First-principles data

Compound & Space group & Method & First-neighbor distance r(Pd–S) [Å] & First-neighbor distance r(Ca–S) [Å] \\
\hline
CaPd3S4 & Pm-3n, no. 223 & r2SCAN & 2.36 & 2.88 \\